Calculations on Au2O in Pn-3m with DFT-r2SCAN yield a conventional cell volume of 106.0 Å³ and a number of atoms in the cell of 6.
With DFT-r2SCAN, we obtain for monoclinic LaPO₄ a conventional cell volume of 307.9 Å³ and a number of formula units Z of 4.